Computed values

Crystal, Symmetry, Functional, ab-plane electron-phonon resistivity at room temperature [μΩ cm], Phonon contribution to the c-axis resistivity at room temperature [μΩ cm], EPC constant λ, Electronic MFP λe (T = 300 K) [nm]
Mg3RhAg2, P4/mmm, DFT-r2SCAN, 5.743, 5.079, 0.187, 23.83
IrCuZn4, P4/mmm, DFT-r2SCAN, 15.63, 15.01, 0.514, 8.302